First-principles data

At the r2SCAN meta-GGA level, Ca2IrCu3Ge4 [P-4m2] shows a unit cell volume of 174.1 Å³, a number of formula units Z of 1 and a volume per atom of 17.41 Å³.

According to r2SCAN meta-GGA, MnAl2 [P4/mmm] has a unit cell volume of 48.81 Å³, a number of formula units Z of 1 and a volume per atom of 16.27 Å³.

At the HISS+SOC level, Ga5N2PAs2 [Cm] shows a unit cell volume of 334.5 Å³ and a number of atoms in the cell of 20.

According to r2SCAN+U, quadruple perovskite TmCu3Fe4O12 [Im-3] has a unit cell volume of 397.2 Å³, a number of formula units Z of 2 and a volume per atom of 9.930 Å³.

At the r2SCAN meta-GGA level, La2C2Te [C2/m] shows a unit cell volume (Z = 2) of 237.5 Å³.

At the r2SCAN+rVV10 level, HgZnS2 [I-42d] shows a unit cell volume (16 atoms) of 354.9 Å³ and a volume per atom of 22.18 Å³.

At the DFT (PBEsol) level, SnPbS2 [Fd-3m] shows a unit cell volume (Z = 16) of 1576 Å³.

According to PET-OMat-S (machine-learned potential), AgCu3As4S4 [Pm] has a unit cell volume of 248.5 Å³ and a number of atoms in the cell of 12.